Calculated properties

Mn16TiSi15O48 (space group P1, No. 1) | r2SCAN+U | calculated density 3.81 g/cm³ | energy above the lowest-energy combination of other phases 9 meV per atom